Calculated properties

Compound & Symmetry & Case & Theory & Elastic Debye temperature [K] \\
\hline
triclinic LaAlTeSe & No. 1 & 2 + 2 superlattice & r²SCAN & 271.9 \\
orthorhombic AlB$_{4}$N$_{5}$ & No. 44 & - & PET-OMat-S+D3(BJ) (machine-learned potential) & 1510 \\
RhRu4Ni3 & P2/m & - & HSE & 518.2 \\
tetragonal Tl$_{2}$SeI$_{4}$ & No. 139 & - & optB88-vdW & 105.0 \\
WRuNi2 & I4/mmm & - & GGA-PBEsol & 437.3 \\
monoclinic Ba$_{2}$InPbP & No. 11 & - & GGA-PBEsol & 147.2 \\
rhombohedral InGeP & No. 160 & - & PET-OMAD-S (machine-learned potential) & 202.9 \\
LaAgOSe & P4/nmm & - & vdW-DF2 & 246.5 \\